Simulation summary

formula; symmetry; functional; remark; total spin moment per formula unit [μB]
rhombohedral CrOsCo4Al2; R-3m, no. 166; DFT (LDA); another spin order may be lower; 7.30
cubic RbKLiFeF6; F-43m, no. 216; DFT-r2SCAN; -; 0.00
FePS3; C2/m; DFT (LDA); other calculations of this phase find no net moment; 3.92
orthorhombic Cr2SiB2; Pmmn, no. 59; DFT-r2SCAN; -; 0.00
cubic BiAs; Fm-3m, no. 225; r2SCAN+rVV10; -; 0.00
hexagonal ErNi4B; P6/mmm, no. 191; DFT-r2SCAN; 4f moments left out; 0.00
tetragonal Hf3Sc3Mn2Ru4; I4/mmm, no. 139; DFT-r2SCAN; another spin order may be lower; 4.85
orthorhombic Mn3Sb2As; Cmcm, no. 63; DFT-r2SCAN; -; 11.11
delafossite LuAgO2; R-3m; DFT-HSE06; -; 0.00
rhombohedral Ag3WAsSe3; R3m, no. 160; r2SCAN+rVV10; -; 0.00
Rh2InTe; P21/c; DFT-r2SCAN; -; 0.00
MnCrNiO4; Cmcm; DFT-r2SCAN; another spin order may be lower; 8.93
hexagonal Mg3Ir(CN)3; P6_3/m, no. 176; DFT (LDA); -; 0.00
orthorhombic La2RhCN2; Immm, no. 71; r2SCAN+rVV10; -; 0.00
trigonal BiBO2F2; P3_121, no. 152; DFT-PBE; -; 0.00
monoclinic K3MgCoBiO6; C2, no. 5; AM05; another spin order may be lower; 3.0